formula & symmetry & theory & remark & formation enthalpy [eV atom⁻¹] & experiment \\
\hline
TiO2 & Pn-3m & DFT-r2SCAN & - & -3.10 & TiO2 (phase not stated): formation enthalpy = -938.7 kJ/mol (298 K) \\
ordered GaP0.25As0.75 & R3m, no. 160 & DFT (LDA) & doubtful: it includes the strain energy of another functional's geometry & -0.33 & - \\
LaAgOS & P4/nmm & DFT-r2SCAN & - & -2.23 & - \\
barium monoaluminate (BaAl2O4) & Ama2, no. 40 & DFT (LDA) & doubtful: it includes the strain energy of another functional's geometry & -3.36 & BaAl2O4 (P63): formation enthalpy = -557.88 kcal/mol, or -3.456 eV/atom (298 K) \\
intermetallic Cu2ZnAl & P4/mmm, no. 123 & DFT-r2SCAN & - & -0.18 & - \\
ordered Sn0.25Ge0.75Te & P3m1, no. 156 & DFT-HSE06 & doubtful: it includes the strain energy of another functional's geometry & -0.03 & - \\
Ti2CuSi4 (titanium copper silicide) & Cmcm, no. 63 & DFT-r2SCAN & - & -0.49 & - \\
intermetallic URuSn5 & P4/mmm, no. 123 & DFT-r2SCAN & - & -0.16 & - \\